With SG4, we obtain for the (110) surface of Nb5Pt4Cu in P4/mmm (7.9 Å film) (remark: doubtful: it includes the strain energy of another functional's geometry) an E_surf of 2.7 J m-2. With DFT (r2SCAN), we obtain for tetragonal MgTi5Co4 in P4/mmm a total magnetic moment per atom of 0.0 μB/atom. Calculations on hexagonal boron nitride (BN) in P-6m2 (under uniaxial strain of +1% in the [0001] direction) with DFT (LDA) yield a minimum optical phonon frequency ω_min at the Γ point (imaginary modes negative) of 51.59 cm⁻¹. With DFT (r2SCAN), we obtain for orthorhombic Ni2Rh in Cmcm an ε″ (interband, 3 eV) of 13 and an ε″ (interband, 5 eV) of 4.9. With r²SCAN+rVV10, we obtain for orthorhombic KTl2CaCl5 in Cmc2_1 a convex hull distance ΔE_hull of 70 meV atom⁻¹, an E_coh of 3.53 eV/atom, a density ρ of 3.97 g/cc and a formation enthalpy with spin-orbit coupling of -1.893 eV/atom. With DFT (r2SCAN), we obtain for trigonal GdMg2MnH8 in P-3m1 a Vzz at the Gd nucleus of -32.3 ×10²¹ V/m², a quadrupole asymmetry parameter for gadolinium of 0.00, a Gd quadrupolar coupling constant CQ (absolute value) of 991 MHz, a highest Gd NQR frequency of 496 MHz, a Vzz at the Mg nucleus of 0.52 ×10²¹ V/m² and a quadrupole asymmetry parameter for magnesium of 0.00. Calculations on Sn on Ga's site in zinc-blende GaP in F-43m with hybrid DFT (HSE06) (remark: further charges may be stable) yield an ε(+/0) − Ev of 2.23 eV and a donor ionization energy (+/0) of 0.03 eV. Measurements on GaP (zincblende, F-43m) find a defect level below the conduction band of 0.072 eV (for Sn, donor, Ga site) and a defect level below the conduction band of 0.065 eV (for Sn, donor). With DFT (r2SCAN), we obtain for cubic Y4IrIn in F-43m a wavenumber shift per unit pressure of the highest-lying mode of 4.2 cm-1/GPa, a Grüneisen parameter γi of the highest-wavenumber mode of 1.51, a minimum Grüneisen coefficient of vibrational modes with wavenumbers of at least 50 cm-1 of 0.1 and a bulk modulus B of 68 GPa. With SOGGA11, we obtain for hexagonal CaMgGe in P-62m a bulk elastic modulus of 41 GPa. Calculations on NiTi4(PO4)6 in R-3 with r²SCAN+U yield a formation energy from the elements of -2.7 eV/atom. Calculations on tetragonal Sr2Cr2O5N in P4/mmm with r²SCAN+U yield a N quadrupolar coupling constant CQ (absolute value) of 2.23 MHz and a highest N NQR frequency of 1.84 MHz. Calculations on orthorhombic HfMoN2 in Pnma with DFT (r2SCAN) yield a N(EF) of 0.25 per eV per atom. Calculations on triclinic RbY(SeO3)Cl2 in P-1 with GW (G0W0 from r²SCAN) yield a calculated smallest direct gap of 7.88 eV, a Z factor at the valence band edge of 0.80, a QP weight at the CBM of 0.83, a calculated band gap including spin-orbit coupling of 7.78 eV and a calculated Eg^dir (with SOC) of 7.87 eV. With r²SCAN+rVV10, we obtain for the (11-1) surface of C14H26Cu2N4O10 in P-1 (ending in H (out of HO) over O (out of HO) and H2O) a H surface-atom displacement along the outward normal, referenced to the slab center of 0.02 Å. Calculations on tetragonal MgMn4Ge3 in P4/nmm with DFT (r2SCAN) yield a density ρ of 5.77 g/cc, a decomposition energy ΔEd (compound minus competing phases) of 53 meV atom⁻¹, an E_coh of 3.46 eV/atom and a total DOS at the Fermi energy of 0.33 per eV per atom. Calculations on hexagonal BaAuSn in P6_3/mmc with PET-MAD-S 1.6 (machine-learned potential) yield a minimum optical phonon frequency ω_min at the Γ point (imaginary modes negative) of 44.15 cm⁻¹.